[r2SCAN+rVV10 with HSE06 band edges] RbTi2Br9 [P2/c, No. 13], Ga substituting for Ti: transition level above valence band (0/-1) = 0.99 eV, transition level below conduction band (0/-1) = 1.70 eV
[HSE06] delafossite AgRhO2 [R-3m], Rh on Ag's site: transition level above valence band (+1/0) = 0.23 eV, transition level below conduction band (+1/0) = 1.88 eV, transition level above valence band (0/-1) = 1.54 eV, transition level below conduction band (0/-1) = 0.56 eV